Calculated properties

At the PBEsol+DMFT level, Ni$_2$AgS$_4$ in P2/m (at a pressure of 6 GPa) shows a Sommerfeld coefficient of 5.747 mJ/(mol K²).

At the PBEsol+DMFT level, TiRh$_4$Zn$_2$Ge in P4/mmm shows a Sommerfeld coefficient of 6.520 mJ/(mol K²).

According to PBEsol+DMFT, Ti$_3$O in R$\bar{3}$c (with the lattice vectors of Zr$_3$O) has a Sommerfeld coefficient of 9.016 mJ/(mol K²).

At the PBEsol+DMFT level, CoSe in I4/m shows a Sommerfeld coefficient of 6.334 mJ/(mol K²).

At the PBEsol+DMFT level, CrMn$_5$ in Amm2 shows a Sommerfeld coefficient of 31.674 mJ/(mol K²).

According to PBEsol+DMFT, ordered VS$_{0.5}$Se$_{1.5}$ in Pmn2$_1$ ((001) biaxial strain, ε$_∥$ = +3%, ε$_⊥$ = 0) has a Sommerfeld coefficient of 19.962 mJ/(mol K²).

At the PBEsol+DMFT level, CrPt3 in P63/mmc (on the lattice of CrCo3) shows a Sommerfeld coefficient of 13.588 mJ/(mol K²).

According to PBEsol+DMFT, LaYMn$_2$Ru$_2$P$_4$ in C222 has a Sommerfeld coefficient of 15.55 mJ/(mol K²).

At the PBEsol+DMFT level, CrAl$_4$ in I4/m shows a Sommerfeld coefficient of 13.330 mJ/(mol K²).

According to PBEsol+DMFT, Sc$_2$HfZrTi$_4$Sb$_4$ in Amm2 has a Sommerfeld coefficient of 24.86 mJ/(mol K²).

According to PBEsol+DMFT, a (001) thin film of Ti$_5$Ru$_6$As (~13 Å thick, indexed on the ordered crystal's axes, outermost Ti replaced by V) has a Sommerfeld coefficient of 30.86 mJ/(mol K²).

At the PBEsol+DMFT level, BaSrCo$_4$P$_8$ in P4/mmm (+1% equibiaxial strain in (001)) shows a Sommerfeld coefficient of 27.68 mJ/(mol K²).

At the PBEsol+DMFT level, LaCo$_2$Ge$_2$ in I4/mmm shows a Sommerfeld coefficient of 13.005 mJ/(mol K²).

According to PBEsol+DMFT, TiWAl$_{10}$ in P312 (+1.5% equibiaxial strain in (0001)) has a Sommerfeld coefficient of 18.90 mJ/(mol K²).

At the PBEsol+DMFT level, Cu$_3$AlNi$_2$O$_6$ in C2/m shows a Sommerfeld coefficient of 60.67 mJ/(mol K²).

At the PBEsol+DMFT level, VSe$_2$ in Cmce shows a Sommerfeld coefficient of 16.272 mJ/(mol K²).

According to PBEsol+DMFT, Ru$_5$Pt$_4$ in I4/mmm (under uniaxial strain of +3% in the [110] direction, other dimensions fixed) has a Sommerfeld coefficient of 23.022 mJ/(mol K²).

At the PBEsol+DMFT level, Pt7Ni4 in P-1 (-2% biaxial strain in the (010) plane) shows a Sommerfeld coefficient of 74.54 mJ/(mol K²).

At the PBEsol+DMFT level, ordered W$_{0.5}$Mo$_{0.5}$Pd$_2$ in P4/mmm shows a Sommerfeld coefficient of 5.619 mJ/(mol K²).

According to PBEsol+DMFT, TiW$_7$ in P4/mmm has a Sommerfeld coefficient of 7.152 mJ/(mol K²).

According to PBEsol+DMFT, In$_2$Ru in P4/mmm has a Sommerfeld coefficient of 3.465 mJ/(mol K²).

According to PBEsol+DMFT, NbV2S6 in Cm has a Sommerfeld coefficient of 34.056 mJ/(mol K²).

At the PBEsol+DMFT level, Ta$_2$NbSiC$_4$ in P3m1 shows a Sommerfeld coefficient of 9.384 mJ/(mol K²).

According to PBEsol+DMFT, the (10-11) surface of CoCu in R-3m (4.3 Å film) has a Sommerfeld coefficient of 37.12 mJ/(mol K²).